Calculated properties

In2MgSr3 (P4/mmm) / PET-OMat-S (machine-learned potential) (remark: doubtful: it relaxed to a cell whose proportions differ from the given one's by over 8%) / cell volume (6 atoms) 208.6 Å³
NpIr2Sn2 (P4/nmm) / DFT-r2SCAN / cell volume 213.4 Å³ / number of formula units Z 2 / volume per atom 21.34 Å³
CdHg3S4 (I-42m) / r2SCAN+rVV10 / cell volume 407.2 Å³ / number of formula units Z 2
zinc sulfate (C2221) / DFT-HSE06 / cell volume (Z = 4) 365.5 Å³
SnTiCd2O6 (P21/c) / HSEsol / cell volume (20 atoms) 224.0 Å³
Co2MnTa (Fm-3m) / DFT-r2SCAN / cell volume 210.7 Å³ / number of atoms in the cell 16
MgZn2AlN3 (R3m) / DFT-r2SCAN / cell volume (hexagonal axes, 21 atoms) 239.8 Å³
In2AgBa (R3m) / DFT-HSE06 / cell volume (hexagonal axes, Z = 3) 378.2 Å³ / volume per atom 31.51 Å³
TaSc2Li5O8 (C2) / DFT-r2SCAN / cell volume (32 atoms) 309.1 Å³
AuRbS3 (C2/c) / DFT-r2SCAN / cell volume (Z = 4) 570.6 Å³
Bi3Sb2S (P-3m1) / DFT-PBEsol / cell volume 173.0 Å³ / number of formula units Z 1
tantalum dihydride (Fm-3m) / MACE-MPA-0 (machine-learned potential) / cell volume 94.02 Å³ / number of formula units Z 4
AlY3Sb4 (R3m) / BLYP / cell volume (hexagonal axes) 985.0 Å³ / number of formula units Z 3
Li3Cr3GeO8 (R-3m) / r2SCAN+U / cell volume (hexagonal axes, 45 atoms) 422.1 Å³ / volume per atom 9.380 Å³
bismuth oxysulfide (I4/mmm) / DFT-PBE / cell volume (Z = 2) 182.6 Å³ / volume per atom 18.26 Å³
ScAl(PO4)2 (I-4m2) / DFT-r2SCAN / cell volume (Z = 2) 233.3 Å³